Computed values

| Compound | Space group | Theory | Density of electronic states at ε_F [per eV per atom] |
|---|---|---|---|
| Y3In3Al | C2/m | r²SCAN | 0.53 |
| La8Co2S | C2/m | r²SCAN | 0.86 |
| BaZnGa | P-1 | r²SCAN | 0.38 |
| Zn7Pt4La3 | C2/m, #12 | r²SCAN | 0.51 |
| Nb10Ge6S | P-31m, #162 | r²SCAN | 0.46 |
| Ir5Hf4Mg | P4/mmm, #123 | r²SCAN | 0.50 |
| AuRh6Nb5 | Immm, #71 | r²SCAN | 0.69 |
| Ni2Zr2Hf3 | C2/m, #12 | r²SCAN | 0.80 |
| Rh3Zr4Ge | Pm, #6 | r²SCAN | 0.55 |
| V4WMo3 | Pmmm | r²SCAN | 0.65 |
| TiW2Mn | F-43m | r²SCAN | 0.55 |
| Al2Ni5Zr | I4/mmm, #139 | r²SCAN | 0.32 |
| Fe2LaSrO6 | R32, #155 | r2SCAN+U | 0.10 |
| V2CrO6 | C2/m, #12 | r2SCAN+U | 0.22 |
| IrRhMg4Ge2 | P-6m2, #187 | r²SCAN | 0.25 |
| PtNi | C2/m, #12 | r²SCAN | 0.97 |
| MgTiCoPt | F-43m | r²SCAN | 0.33 |
| SnSrP | P4/nmm, #129 | r2SCAN+rVV10 | 0.27 |
| Pd5MgCaP2 | P4/mmm, #123 | r²SCAN | 0.23 |
| MoSi | P4/nmm, #129 | r²SCAN | 0.30 |
| Hf2Zr3TiN6 | C2/m | r²SCAN | 0.34 |
| Bi2ZnBaCs2 | Pmc21, #26 | r2SCAN+rVV10 | 0.022 |
| Al3Nb12Ta | Pmmm, #47 | r²SCAN | 1.08 |
| Pd3Ba2P | Pmm2, #25 | r²SCAN | 0.44 |
| NbSrGe3 | P63/mmc, #194 | r²SCAN | 0.26 |
| A15 AuZr3 | - | r²SCAN | 0.92 |
| Sn5RhSr | P4/mmm, #123 | r²SCAN | 0.28 |
| Ga3MnSc4 | R-3m, #166 | r²SCAN | 0.70 |
| Sn3Ba2Sb | Fmmm, #69 | r²SCAN | 0.42 |
| Pd5MgSc6 | Immm, #71 | r²SCAN | 0.68 |
| Mo3Cs2As3 | P-6m2, #187 | r2SCAN+rVV10 | 0.35 |
| ZnNiLaCa | Amm2, #38 | r²SCAN | 0.59 |